DFT results

1. cobalt aluminum silicide (Co2AlSi2) (P-3m1, no. 164), substitutional Mo impurity at the Co site, with 16.7% molybdenum: PBEsol+DMFT largest local d moment surviving at long times in the paramagnet 0.155 Bohr magnetons, largest instantaneous d-shell magnetic moment 1.691 Bohr magnetons
2. ZrNi2Sn intermetallic (P6_3/mmc, no. 194), (10-10) facet, 3.7 Å slab: PBEsol+DMFT largest local d moment surviving at long times in the paramagnet 0.081 Bohr magnetons, largest instantaneous d-shell magnetic moment 0.995 Bohr magnetons, QP mass enhancement 1.258